First-principles data

At the PBEsol level, NaBaAgSnSe4 [No. 82] shows a unit-cell volume of 450.2 Å³ and a number of atoms in the cell of 16.
At the AM05 level, Ga4AlN5 [No. 119] shows a unit-cell volume (20 atoms) of 223.4 Å³.
According to BLYP, cubic perovskite rubidium zinc fluoride has a unit-cell volume (Z = 1) of 75.07 Å³.
At the r²SCAN level, LaRu2 [P6/mmm] shows a unit-cell volume of 68.28 Å³, a number of atoms in the cell of 3 and a volume per atom of 22.76 Å³.
At the OFR2 level, ScZn2Si [P4/mmm] shows a unit-cell volume of 61.81 Å³, a number of atoms in the cell of 4 and a volume per atom of 15.45 Å³.
According to AM05, hexagonal antiperovskite BiBa3N has a unit-cell volume (10 atoms) of 336.3 Å³.
At the PET-OMat-S+D3(BJ) (machine-learned potential) level, Bi3InSe6 [No. 36] shows a unit-cell volume (40 atoms) of 1130 Å³.
At the r2SCAN+rVV10 level, Tl2Ag2HfSe4 [C2/m] shows a unit-cell volume of 445.3 Å³ and a number of formula units Z of 2.
At the MACE-MPA-0 (machine-learned potential) level, NaBiO2 [R-3m] shows a unit-cell volume (hexagonal axes, Z = 3) of 232.6 Å³.
At the PBE level, Ga4As3P [No. 215] shows a unit-cell volume of 183.8 Å³ and a number of formula units Z of 1.
At the PBEsol level, Hf3AlC [Cmcm] shows a unit-cell volume (Z = 4) of 339.5 Å³ and a volume per atom of 16.97 Å³.
At the r²SCAN level, EuP2O3N2 [No. 5] shows a unit-cell volume (16 atoms) of 202.6 Å³.
According to r²SCAN, Zn2LaCu [No. 216] has a unit-cell volume of 308.6 Å³ and a number of formula units Z of 4.
At the r2SCAN+rVV10 level, V3AlN2 [P63/mmc] shows a unit-cell volume of 126.7 Å³, a number of formula units Z of 2 and a volume per atom of 10.56 Å³.
According to r²SCAN, Zr3NbO8 [Pmmm] has a unit-cell volume of 129.8 Å³ and a number of formula units Z of 1.
At the r²SCAN level, GaFeN2 [No. 115] shows a unit-cell volume (Z = 1) of 42.38 Å³.
According to PBEsol, Cd2HgSSeTe [No. 5] (remark: doubtful: it relaxed to a cell whose proportions differ from the given one's by over 8%) has a unit-cell volume of 698.2 Å³ and a number of atoms in the cell of 24.
At the r²SCAN level, Li3CeTh2Se6 [No. 12] shows a unit-cell volume of 591.1 Å³ and a number of atoms in the cell of 24.
According to PET-OMat-S (machine-learned potential), Tl3ZnCl5 [I4/mcm] has a unit-cell volume of 1086 Å³ and a number of formula units Z of 4.
According to r²SCAN, Na2CdOsN4 [No. 121] has a unit-cell volume (Z = 2) of 250.6 Å³.
At the r²SCAN level, RuPdSi2 [No. 4] shows a unit-cell volume of 105.8 Å³ and a number of formula units Z of 2.
According to PBEsol, Co6SiGe3 [Cm] has a unit-cell volume of 242.4 Å³ and a number of formula units Z of 2.
At the r2SCAN+rVV10 level, Cd2Al4Cr3Te12 [No. 164] shows a unit-cell volume of 1182 Å³ and a number of formula units Z of 2.
At the rVV10 level, Re2Pt2Se5Te3 [P3m1] shows a unit-cell volume of 284.6 Å³, a number of formula units Z of 1 and a volume per atom of 23.71 Å³.
According to TM, BaTaSbO6 [P312] has a unit-cell volume (9 atoms) of 141.8 Å³.
According to PBEsol, PtNiGe2 [Pmn21] has a unit-cell volume (Z = 2) of 118.1 Å³.
At the PBEsol level, Ta8Nb3 [No. 12] shows a unit-cell volume (22 atoms) of 387.7 Å³.
At the r2SCAN+rVV10 level, Ba2TbNbO6 [No. 87] shows a unit-cell volume (Z = 2) of 301.0 Å³.
According to PBEsol+D3(BJ), BiGa3N4 [No. 25] has a unit-cell volume (8 atoms) of 106.9 Å³.
According to r2SCAN+rVV10, SnSF2 [P21/m] has a unit-cell volume of 140.2 Å³ and a number of formula units Z of 2.
At the PBE+D3(BJ) level, Bi2InSbTe6 [No. 8] shows a unit-cell volume of 647.1 Å³ and a number of formula units Z of 2.
According to r²SCAN, Ga3B3As4Sb2 [No. 156] (remark: doubtful: two programs disagree under PBEsol) has a unit-cell volume of 238.2 Å³ and a number of formula units Z of 1.